Simulation summary

| crystal | space group | system | method | average distance d$_{avg}$ from Se to the 3 nearest atoms [Å] | average distance d$_{avg}$ from S to the 3 nearest atoms [Å] |
|---|---|---|---|---|---|
| monoclinic PtMnSe$_2$S$_2$ | Cm | 1 + 1 superlattice | r2SCAN+rVV10 | 2.490 | 2.393 |